formula, symmetry, theory, volume of the conventional unit cell [Å³], number of formula units Z, volume per atom [Å³]
RhSn2, "I4/mcm, #140", BEEF-vdW, 247.5, 4, 20.63